Simulation summary

Q: What does r2SCAN give for Sc2Pt2Pd2ZnCd (space group P-4m2)?
A: The unit cell volume is 131.3 Å³ and the number of formula units Z is 1.

Q: What does PBEsol give for Al2AgLiS4 (space group I-4)?
A: The volume of the unit cell (16 atoms) is 321.7 Å³.

Q: What does PET-OMat-S (machine-learned potential) give for Hf2C3 (space group Cmcm)?
A: The cell volume (20 atoms) is 236.6 Å³.

Q: What does PBE give for NiTb2As2 (space group P63/mmc)?
A: The unit cell volume is 210.0 Å³ and the number of formula units Z is 2.

Q: What does r2SCAN give for In3Pd2Mg2 (space group C2/m)?
A: The volume of the unit cell (Z = 2) is 284.1 Å³ and the volume per atom is 20.29 Å³.

Q: What does r2SCAN give for NiRh4 (space group Immm)?
A: The conventional cell volume (10 atoms) is 131.9 Å³ and the volume per atom is 13.19 Å³.

Task: estimate the PBE result for beta-quartz GeO2 (space group P6222).
Answer: volume of the conventional unit cell (9 atoms) 152.4 Å³

Task: estimate the r2SCAN result for GaSc6YN8 (space group Cmmm).
Answer: unit cell volume (Z = 2) 370.1 Å³

Task: estimate the EAM (force field) result for Pt6Pd (space group C2/m).
Answer: volume of the unit cell (Z = 2) 209.6 Å³ and volume per atom 14.97 Å³

Task: estimate the r2SCAN result for KCu4As2 (space group R-3m).
Answer: cell volume (hexagonal axes, Z = 3) 374.4 Å³ and volume per atom 17.83 Å³

Task: estimate the r2SCAN+rVV10 result for SnCd2GeAs4 (space group I-4).
Answer: cell volume (16 atoms) 422.9 Å³

Task: estimate the r2SCAN result for KBa2Sb2O7 (space group I4/mmm).
Answer: unit cell volume 369.1 Å³ and number of atoms in the cell 24

Task: estimate the PBE result for Nb2LiNaO6 (space group R3).
Answer: cell volume V (hexagonal axes) 352.8 Å³ and number of atoms in the cell 30

Q: What does SevenNet-0 (machine-learned potential) give for NiCoSi4 (space group P4/mmm)?
A: The unit cell volume is 78.55 Å³ and the number of atoms in the cell is 6.

Task: estimate the CHGNet 0.3.0 (machine-learned potential) result for Y3GeN3O2 (space group Fmm2).
Answer: cell volume (Z = 8) 947.1 Å³

Task: estimate the r2SCAN result for NiB (nickel monoboride) (space group P213).
Answer: cell volume (Z = 4) 63.68 Å³ and volume per atom 7.960 Å³

Q: What does PET-OMat-S (machine-learned potential) give for Ni3Co3FeMn (space group R-3m)?
A: The unit cell volume (hexagonal axes, Z = 3) is 266.1 Å³.

Task: estimate the r2SCAN+rVV10 result for Mo5P3 (space group Pnma).
Answer: volume of the conventional unit cell (32 atoms) 454.4 Å³

Task: estimate the LDA result for GaAl2As2Bi (space group P3m1).
Answer: cell volume V 149.8 Å³, number of formula units Z 1 and volume per atom 24.96 Å³

Task: estimate the MEAM (force field) result for NiCoFeMn (space group Pmm2).
Answer: cell volume V (4 atoms) 45.97 Å³ and volume per atom 11.49 Å³

Q: What does LDA give for PtNiSi2 (space group Pmn21)?
A: The unit cell volume is 106.1 Å³ and the number of formula units Z is 2.

Task: estimate the r2SCAN result for CuZr2Si (space group Pmmn).
Answer: volume of the conventional unit cell (Z = 2) 143.0 Å³

Task: estimate the HSE06 result for V2CaBaO7 (space group C2).
Answer: conventional cell volume (Z = 2) 359.4 Å³

Q: What does r2SCAN+rVV10 give for InNa5S4 (space group P21/m)?
A: The cell volume (20 atoms) is 454.4 Å³ and the volume per atom is 22.72 Å³.

Q: What does PBE give for In2B3Al3N8 (space group Pm)?
A: The conventional cell volume is 160.1 Å³, the number of atoms in the cell is 16 and the volume per atom is 10.00 Å³.

Task: estimate the PET-OMat-S (machine-learned potential) result for Zn3Cd2SSe4 (space group R3m).
Answer: unit cell volume (hexagonal axes, 30 atoms) 759.7 Å³

Q: What does MACE-MPA-0 (machine-learned potential) give for MnPrSi (space group P4/nmm)?
A: The unit cell volume is 122.9 Å³ and the number of atoms in the cell is 6.

Task: estimate the r2SCAN result for GaBa3N3 (space group P63/m).
Answer: volume of the conventional unit cell (14 atoms) 320.9 Å³

Q: What does PBEsol give for W2ScB6 (space group P6/mmm)?
A: The unit cell volume is 79.25 Å³ and the number of atoms in the cell is 9.

Q: What does SevenNet-0 (machine-learned potential) give for Ti4TaN5 (space group Immm)?
A: The cell volume V is 197.7 Å³ and the number of atoms in the cell is 20.

Q: What does PET-OMat-S+D3(BJ) (machine-learned potential) give for Hg2Mg4S2Te3Se (space group Cm)?
A: The cell volume V (24 atoms) is 691.6 Å³ and the volume per atom is 28.82 Å³.

Task: estimate the r2SCAN result for La9Sc7O24 (space group P-1).
Answer: volume of the unit cell 553.2 Å³ and number of atoms in the cell 40